Calculated properties

We ran r²SCAN+rVV10 on Sc$_2$BiSb (10-11) [P6$_3$/mmc] (outermost layer half a plane of Sb, subsurface Bi) and found that its E$_{vac}$ − E$_F$ is 4.7 eV.
We ran vdW-DF3-opt2 on PdAuIn$_4$ (101) [P4/mmm] (14.9 Å slab) and found that its E$_{vac}$ − E$_F$ is 4.3 eV.
We ran HISS on PtNi$_5$Al$_6$ (010) [Cmmm] (12.3 Å slab) and found that its E$_{vac}$ − E$_F$ is 5.0 eV.
We ran r2SCAN meta-GGA on Fe$_2$Pd (103) [Immm] and found that its E$_{vac}$ − E$_F$ is 4.5 eV.
We ran r2SCAN meta-GGA on the (101) surface of Ti3Nb2Mo [P21/m] and found that its E$_{vac}$ − E$_F$ is 3.4 eV.
When BaPtSb (10-11) [P-6m2] (outermost layer Sb, subsurface Ba) is calculated with r²SCAN+rVV10, the E$_{vac}$ − E$_F$ is 3.8 eV.
We ran r2SCAN meta-GGA on the (0001) surface of BaIr2Cu [R3m] (ending in half a plane of Ba over Ir) and found that its E$_{vac}$ − E$_F$ is 1.7 eV.
We ran r2SCAN meta-GGA on La$_6$Sn$_2$Si (011) [Amm2] (outermost layer La, subsurface Si) and found that its E$_{vac}$ − E$_F$ is 2.5 eV.
We ran r2SCAN meta-GGA on the (110) surface of ScVN [P4/nmm] and found that its E$_{vac}$ − E$_F$ is 3.0 eV.
When Pt$_5$B$_2$ (112) [C2/m] is calculated with r2SCAN meta-GGA, the E$_{vac}$ − E$_F$ is 5.3 eV.
We ran r2SCAN meta-GGA on Zr$_5$N$_6$ (131) [C2/m] and found that its E$_{vac}$ − E$_F$ is 2.6 eV.
When Y$_2$IrNi (110) [Amm2] (8.4 Å slab) is calculated with HSE12, the E$_{vac}$ − E$_F$ is 3.4 eV.
We ran r2SCAN meta-GGA on La$_3$Pd$_4$ (11-20) [R-3] (outermost layer half a plane of Pd, subsurface La, Pd, La, Pd, La, 2 Pd, La and Pd) and found that its E$_{vac}$ − E$_F$ is 3.3 eV.
When L21 YAg$_2$In (110) (9.7 Å slab) is calculated with HSE06 hybrid DFT, the E$_{vac}$ − E$_F$ is 3.8 eV.
We ran r2SCAN meta-GGA on Zr$_2$Se (010) [Pnnm] and found that its E$_{vac}$ − E$_F$ is 3.5 eV.
We ran DFT (PBEsol) on a $\mathrm{Sn_{Bi}}$ center (next to 2 S and 4 Te) in a sheet of Bi$_2$Sb$_4$S$_4$Te$_5$ (1/4 substitution) and found that its E$_{vac}$ − E$_F$ is 5.0 eV.
When Rh$_2$TiAl (101) [I4/mmm] (outermost layer Rh, subsurface Al) is calculated with r2SCAN meta-GGA, the E$_{vac}$ − E$_F$ is 4.4 eV.
We ran r2SCAN meta-GGA on the (001) surface of Mn2Ni3Pt3 [Pmmm] (ending in NiPt over MnPt) and found that its E$_{vac}$ − E$_F$ is 5.0 eV.
When Zr$_3$ON (0001) [R-3] (outermost layer O, subsurface 3 Zr) is calculated with r2SCAN meta-GGA, the E$_{vac}$ − E$_F$ is 4.2 eV.
We ran r²SCAN+rVV10 on the (0001) surface of Ti2S3 [P63/mmc] and found that its E$_{vac}$ − E$_F$ is 5.6 eV.
When Ba$_2$Au$_2$SnAs (11-20) [P-6m2] (9.2 Å slab) is calculated with TM, the E$_{vac}$ − E$_F$ is 3.3 eV.
When ordered Ba$_{0.0625}$Sr$_{0.9375}$ (001) [P4/mmm] (outermost layer 2 Sr, subsurface BaSr) is calculated with r2SCAN meta-GGA, the E$_{vac}$ − E$_F$ is 2.5 eV.
When ZrCuSi (001) [Pnma] (14.4 Å slab) is calculated with HSE06 hybrid DFT, the E$_{vac}$ − E$_F$ is 3.3 eV.
We ran r2SCAN meta-GGA on NbV$_2$C (041) [Cmcm] and found that its E$_{vac}$ − E$_F$ is 3.9 eV.
We ran r2SCAN meta-GGA on Au$_2$CuSn$_3$ (010) [Cmcm] (11.2 Å slab) (remark: doubtful) and found that its E$_{vac}$ − E$_F$ is 4.4 eV.
We ran r²SCAN+rVV10 on WInO$_4$ (010) [Cmmm] (3.5 Å slab) and found that its E$_{vac}$ − E$_F$ is 4.2 eV.
We ran r2SCAN meta-GGA on NaOsSiO$_5$ (110) [C2/c] and found that its E$_{vac}$ − E$_F$ is 4.8 eV.
When Zr$_5$MnSb$_2$ (101) [I4/mcm] (12.2 Å slab) is calculated with r2SCAN meta-GGA (remark: doubtful), the E$_{vac}$ − E$_F$ is 3.5 eV.
Measurements on Cr3Si (phase not stated) find a work function of 3.23 eV (1400 K, thermionic emission). When the (211) surface of Cr3Si [Pm-3n] is calculated with r2SCAN meta-GGA, the E$_{vac}$ − E$_F$ is 4.1 eV.
When NbCo$_2$B (001) [P2$_1$/c] (outermost layer Nb, subsurface B) is calculated with r2SCAN meta-GGA, the E$_{vac}$ − E$_F$ is 3.6 eV.
We ran r²SCAN+rVV10 on ordered ScGa$_{0.5}$Al$_{0.5}$ (210) [Fm-3m] and found that its E$_{vac}$ − E$_F$ is 3.8 eV.
We ran r2SCAN meta-GGA on IrCo$_3$ (11-20) [P-6m2] (5.2 Å slab) and found that its E$_{vac}$ − E$_F$ is 4.8 eV.